First-principles data

Pnma Co2Si(001) on R-3 MgPdF6(01-12) by r²SCAN+rVV10 -> shortest interatomic distance across the interface 1.61 Å, interfacial dipole shift -2.98 eV
monoclinic CaGe2O5, at 12 GPa by r2SCAN -> strong optical absorption onset E_onset at 10 μm⁻¹ 5.560 eV, reflectance R at λ = 589 nm 9.604 %, optical constant n at 589 nm 1.898, imaginary part of the refractive index at 589 nm 0.000, optical constant n at 193 nm 2.221, imaginary part of the refractive index at 193 nm 0.283
hexagonal lanthanum oxide (P-3m1, No. 164), (V_O + V_La) complex by r2SCAN (remark: the host may rearrange around v_La–v_O(+1)) -> (-/+) thermodynamic transition level above the valence band edge 0.57 eV
orthorhombic InSbS3 (Pnma, No. 62) by full matrix elements in PBEsol, on HSE06's bands -> μ_h from full matrix elements 15 cm²/Vs